orthorhombic InAl<sub>2</sub>NP<sub>2</sub> (Imm2)
functional: PET-OMat-S (machine-learned potential)
volume of the conventional unit cell (Z = 2): 224.1 Å³

monoclinic Zn<sub>2</sub>Be<sub>2</sub>Se<sub>3</sub>S (C2)
functional: DFT-r2SCAN
volume of the conventional unit cell: 303.8 Å³
number of formula units Z: 2

rhombohedral (NH<sub>4</sub>)<sub>3</sub>Pb<sub>3</sub>BiTe<sub>4</sub>F<sub>4</sub> (R3m)
functional: optB86b-vdW
volume of the conventional unit cell (hexagonal axes): 1395 Å³
number of formula units Z: 3
volume per atom: 17.22 Å³

trigonal BaAlGeH (P3m1)
functional: DFT-r2SCAN
volume of the conventional unit cell: 86.08 Å³
number of atoms in the cell: 4

Ni (Pm-3n)
functional: DFT (LDA)
volume of the conventional unit cell: 82.20 Å³
number of atoms in the cell: 8

Mo3Pt (P2/m)
functional: DFT-HSE06
volume of the conventional unit cell (4 atoms): 61.19 Å³

monoclinic Sr<sub>2</sub>NbMoO<sub>6</sub> (C2)
functional: DFT-r2SCAN
volume of the conventional unit cell: 520.0 Å³
number of formula units Z: 4

Zn2(NO3)Cl3 (C2)
functional: r2SCAN+rVV10
volume of the conventional unit cell (Z = 2): 343.4 Å³
volume per atom: 19.08 Å³

monoclinic Sc<sub>2</sub>AlGa<sub>3</sub>N<sub>6</sub> (Cm)
functional: DFT-PBE
volume of the conventional unit cell (24 atoms): 257.0 Å³

LiMgSc8Au2Zn4 (P2/m)
functional: DFT-r2SCAN
volume of the conventional unit cell: 312.2 Å³
number of atoms in the cell: 16

tetragonal YBiV<sub>2</sub>O<sub>8</sub> (I-4)
functional: DFT-PBE
volume of the conventional unit cell: 305.3 Å³
number of atoms in the cell: 24

tetragonal FeCo<sub>2</sub>PtN (P4/mmm)
functional: SevenNet-0 (machine-learned potential)
volume of the conventional unit cell: 53.65 Å³
number of formula units Z: 1

monoclinic tantalum trisulphide (TaS<sub>3</sub>) (P2<sub>1</sub>/m)
functional: r2SCAN+rVV10
volume of the conventional unit cell (8 atoms): 144.4 Å³

CdHg2Te3 (P3m1)
functional: DFT-PBE
volume of the conventional unit cell: 220.2 Å³
number of atoms in the cell: 6

orthorhombic Sr<sub>3</sub>ZrSn<sub>2</sub>O<sub>9</sub> (Cmmm)
functional: DFT-PBEsol
volume of the conventional unit cell: 409.7 Å³
number of formula units Z: 2

monoclinic manganese thiophosphate (MnPS<sub>3</sub>) (C2/m)
functional: DFT-HSE06
volume of the conventional unit cell: 469.8 Å³
number of formula units Z: 4